First-principles data

At the HSEsol level, SrIrCuZn intermetallic in R3m shows a volume of the conventional unit cell (hexagonal axes) of 249.1 Å³ and a number of formula units Z of 3.
At the r2SCAN+U level, MgO (magnesium oxide) in I4/m shows a volume of the conventional unit cell (Z = 8) of 224.8 Å³ and a volume per atom of 14.05 Å³.